First-principles data

Calculations on monoclinic Ca2RhVO6 (P21/c, monoclinic) with r2SCAN yield a K_0 of 196 GPa.
Calculations on Rb2LiInH6 (Fm-3m) with PBEsol yield a K_0 of 28 GPa.
Calculations on orthorhombic C6H7O2N3 (P212121, orthorhombic) with r²SCAN+D4 yield a K_0 of 18 GPa.
With r2SCAN, we obtain for monoclinic Gd2SCl4 (C2/c, monoclinic) a K_0 of 51 GPa.
With r²SCAN+rVV10, we obtain for Cs2SnSeS2 (C2/m) a K_0 of 16 GPa.
Calculations on orthorhombic Ti5B6 (Cmmm, orthorhombic) with r2SCAN yield a K_0 of 226 GPa.
With r²SCAN+U, we obtain for tetragonal MnInTaO6 (P42nm, tetragonal) a K_0 of 222 GPa.
Calculations on trigonal In2Ga4P3Bi3 (P3m1, trigonal) with PBEsol yield a K_0 of 52 GPa.
With MACE-MPA-0 (machine-learned potential), we obtain for hexagonal InGeSb (P63mc, hexagonal) a K_0 of 28 GPa.
Calculations on tetragonal ZrTi4In3 (P4/mmm, tetragonal) with r2SCAN yield a K_0 of 97 GPa.
Calculations on orthorhombic Cr2MnGaN (Pmm2, orthorhombic) with r2SCAN yield a K_0 of 111 GPa.
Calculations on tetragonal Hg3BeSe4 (I-42m, tetragonal) with r²SCAN+rVV10 yield a K_0 of 59 GPa.
Calculations on BaMoO3 (P4/mmm) with r²SCAN+U yield a K_0 of 173 GPa.
Calculations on cubic YMgPt4 (F-43m, cubic) with r2SCAN yield a K_0 of 177 GPa.
Calculations on KCa2Zn2C6Cl (P3m1) with r²SCAN+rVV10 yield a K_0 of 74 GPa.
With r2SCAN, we obtain for Ba3CaAu (Pm-3m) a K_0 of 17 GPa.
With r2SCAN, we obtain for hexagonal Ta3S4 (P63/m, hexagonal) a K_0 of 102 GPa.
With r2SCAN, we obtain for orthorhombic Ni3Si (Pmmn, orthorhombic) a K_0 of 240 GPa.
Calculations on tetragonal NbVMo2 (P4/mmm, tetragonal) with r2SCAN yield a K_0 of 230 GPa.
With r2SCAN, we obtain for tetragonal Ta2Mn2Ir2GaAl (P-4m2, tetragonal) a K_0 of 254 GPa.
Calculations on orthorhombic Sr2Ag5Al5 (Pmmm, orthorhombic) with r2SCAN yield a K_0 of 75 GPa.
Calculations on orthorhombic Ca3La3Pd4 (Amm2, orthorhombic) with r2SCAN yield a K_0 of 52 GPa.
With r2SCAN, we obtain for rhombohedral Sc2O3 (R-3, rhombohedral) a K_0 of 181 GPa. Experimentally, Sc2O3 (Ia-3) has a bulk modulus of 154 GPa.
With r2SCAN, we obtain for triclinic WMo2 (P-1, triclinic) a K_0 of 288 GPa.